Formula; Symmetry; System; Method; Remark; Result
BiRhTiO6; P312; at 600 K; r²SCAN; "metallic, and in good metals electrons carry most of the heat; the lattice part leaves out scattering by electrons, so may be too high"; "lattice thermal conductivity within one 100 nm grain (a) 2.2 W/(m K); lattice thermal conductivity within one 100 nm grain (b) 2.2 W/(m K); lattice thermal conductivity within one 100 nm grain (c) 2.1 W/(m K)"
V₂Be₃Zn; P6₃/mmc; (112̄2)-oriented surface; GGA-PBEsol; -; surface energy 2.9 J/m2
WAl; Fd3̄m; -; r²SCAN; -; "lattice constant a 6.220 Å; density 11.64 g/cm³; mean distance to the nearest neighbour 2.693 Å"
HgCdS₂; Pna2₁; (010)-oriented surface, outermost layer HgCdS₂, subsurface HgCdS₂, from the bulk band edges; HSE; -; surface ionization energy 6.2 eV